DFT results

AuF2 (gold difluoride) (I4/mcm, #140) by r²SCAN -> nearest neighbours (Au–F) 1.96 Å
Zn2InGa2 (I4/mmm, #139), (112) surface, top layer Zn, then InGa2 by r²SCAN -> work function 4.20 eV
Fe2NiRh (I4/mmm, #139) by r²SCAN -> states at the Fermi level per eV per atom of its element (Fe 3d) 0.94, states at the Fermi level per eV per atom of its element (Ni 3d) 0.66, states at the Fermi level per eV per atom of its element (Rh 4d) 0.28
C8H4N16O2 (P21/c) by HSE06 -> computed least direct gap 2.80 eV, computed band gap with spin-orbit coupling 2.80 eV
Y3IrC4 (Immm, #71) by r²SCAN -> interband ε2 (3 eV) 12, interband ε2 (5 eV) 7.0
BaAgCr2O8 (P-1, #2) by r²SCAN -> bulk over shear modulus 2.14, longitudinal sound speed 4.14 km/s, transverse sound speed 2.22 km/s, mean sound speed 2.48 km/s, Debye temperature 305 K, minimum lattice thermal conductivity 0.82 W/(m K)
Ca2Pd7GaP3 (I-4m2) by r²SCAN -> bulk modulus 129 GPa
Be4Te3Se (Amm2), +3% biaxial strain in the (010) plane by AM05 -> lowest optical phonon at the zone centre (negative if imaginary) 32.11 cm⁻¹
Bi2O2(SeO4) (Ccce, #68), F_O, Wyck. 8h, x/a = 0.25, y/b = 0, z/c = 0.01, μ_i fixed by equilibrium with the decomposition phases by r2SCAN with HSE06 band edges -> formation energy with Fermi level at valence band top (charge +1) -1.37 eV, formation energy with Fermi level at valence band top (charge 0) 1.55 eV, formation energy with Fermi level at valence band top (charge -1) 3.46 eV
LiBaPO4 (lithium barium phosphate) (P31c, #159), conduction-band electrons by r2SCAN + spin-orbit coupling -> Seebeck coefficient at 300 K (doping 1e+18 per cm³) -423 μV/K, Seebeck coefficient at 300 K (doping 1e+19 per cm³) -231 μV/K, Seebeck coefficient at 300 K (doping 1e+20 per cm³) -78 μV/K
YGaIrO6 (P-31c, #163), 600 K by r²SCAN -> frequency below which heat is carried in 100 nm grains (50%) 69 cm-1, frequency below which heat is carried in 100 nm grains (90%) 171 cm-1
RbAuC2 (P4/mmm, #123) by PBEsol+D3 -> volume 25.0 Å³ per atom